Simulation summary

- rhombohedral Bi2(SO4)3 (space group R-3, No. 148), electron transport: HSE06 with spin–orbit coupling highest power factor over relaxation time (300 K) 5.1 ×10¹⁰ W/(m K² s), highest power factor over relaxation time (600 K) 4.9 ×10¹⁰ W/(m K² s), highest power factor over relaxation time (900 K) 4.2 ×10¹⁰ W/(m K² s)
- monoclinic CaLa3Ru (space group Cm, No. 8): r2SCAN formation energy -0.2 eV per atom